First-principles data

| Crystal | Symmetry | Case | Theory | Result | expt. |
|---|---|---|---|---|---|
| Fr₂BiNpO₆ | Fm3̄m, #225 | - | HSE | theoretical band-gap energy 2.64 eV | - |
| NbRuRhAl | P4mm, #99 | - | GGA-PBEsol | θ_D from elastic constants 431.1 K | - |
| rutile (TiO₂) | - | (001) face, 11.7 Å film | DFT-LDA | surface electron affinity (EA) 4.10 eV | TiO2 (rutile, P42/mnm): surface electron affinity 4 eV |
| Ta2TiC3 | Immm | - | GGA-PBEsol | D_calc 11.60 g/cm³; mean nearest-neighbor separation 2.186 angstrom; unit-cell parameter a 3.112 angstrom; lattice parameter b 4.399 angstrom; c 9.329 angstrom; mean distance d_avg of the 6 nearest atoms from the Ta site 2.206 angstrom | - |